Calculated properties

formula & symmetry & functional & result \\
\hline
ZrTiAs & I4/mmm & r²SCAN & rms displacement along one axis at 298 K (Zr) 0.062 Å; rms displacement along one axis at 298 K (Ti) 0.068 Å; rms displacement along one axis at 298 K (As) 0.062 Å \\
SrCaCrF7 & Pnma & r2SCAN+U & rms displacement along one axis at 298 K (Sr) 0.097 Å; rms displacement along one axis at 298 K (Ca) 0.091 Å; rms displacement along one axis at 298 K (Cr) 0.081 Å; rms displacement along one axis at 298 K (F) 0.128 Å \\
rock-salt LiBr & Fm-3m & r²SCAN & rms displacement along one axis at 298 K (Li) 0.184 Å; rms displacement along one axis at 298 K (Br) 0.126 Å \\
Cu3TaTe2Se2 & Cmm2 & r2SCAN+rVV10 & rms displacement along one axis at 298 K (Cu) 0.117 Å; rms displacement along one axis at 298 K (Ta) 0.082 Å; rms displacement along one axis at 298 K (Te) 0.101 Å; rms displacement along one axis at 298 K (Se) 0.101 Å \\
GdP5 & P21/m & r²SCAN & rms displacement along one axis at 298 K (Gd) 0.081 Å; rms displacement along one axis at 298 K (P) 0.086 Å \\
LaMn3Cr4O12 & Im-3 & r2SCAN+U & rms displacement along one axis at 298 K (La) 0.059 Å; rms displacement along one axis at 298 K (Mn) 0.070 Å; rms displacement along one axis at 298 K (Cr) 0.052 Å; rms displacement along one axis at 298 K (O) 0.070 Å \\
NbPt & Pmma & r²SCAN & rms displacement along one axis at 298 K (Nb) 0.061 Å; rms displacement along one axis at 298 K (Pt) 0.058 Å \\
GdMn2O5 & Pbam & r2SCAN+U & rms displacement along one axis at 298 K (Gd) 0.061 Å; rms displacement along one axis at 298 K (Mn) 0.057 Å; rms displacement along one axis at 298 K (O) 0.071 Å \\
GaV4S8 & F-43m & r²SCAN & rms displacement along one axis at 298 K (Ga) 0.076 Å; rms displacement along one axis at 298 K (V) 0.079 Å; rms displacement along one axis at 298 K (S) 0.080 Å \\
Cu2C3S3 & P-1 & r²SCAN & rms displacement along one axis at 298 K (Cu) 0.146 Å; rms displacement along one axis at 298 K (C) 0.095 Å; rms displacement along one axis at 298 K (S) 0.112 Å \\
InGa3O6 & P-1 & r²SCAN & rms displacement along one axis at 298 K (In) 0.066 Å; rms displacement along one axis at 298 K (Ga) 0.066 Å; rms displacement along one axis at 298 K (O) 0.076 Å \\
CaAs2 & P21/m & r²SCAN & rms displacement along one axis at 298 K (Ca) 0.104 Å; rms displacement along one axis at 298 K (As) 0.102 Å \\
SrSe2O5 & P-1 & r²SCAN & rms displacement along one axis at 298 K (Sr) 0.099 Å; rms displacement along one axis at 298 K (Se) 0.103 Å; rms displacement along one axis at 298 K (O) 0.126 Å \\
Pt2SnS6 & C2/m & r2SCAN+rVV10 & rms displacement along one axis at 298 K (Pt) 0.070 Å; rms displacement along one axis at 298 K (Sn) 0.090 Å; rms displacement along one axis at 298 K (S) 0.085 Å \\
MgZnS2 & Pmc21 & r²SCAN & rms displacement along one axis at 298 K (Mg) 0.109 Å; rms displacement along one axis at 298 K (Zn) 0.108 Å; rms displacement along one axis at 298 K (S) 0.098 Å \\
Hf3Ni4Sb2As2 & I-42m & r²SCAN & rms displacement along one axis at 298 K (Hf) 0.063 Å; rms displacement along one axis at 298 K (Ni) 0.072 Å; rms displacement along one axis at 298 K (Sb) 0.064 Å; rms displacement along one axis at 298 K (As) 0.073 Å \\
YSc2N3 & P-3m1 & r²SCAN & rms displacement along one axis at 298 K (Y) 0.054 Å; rms displacement along one axis at 298 K (Sc) 0.061 Å; rms displacement along one axis at 298 K (N) 0.065 Å \\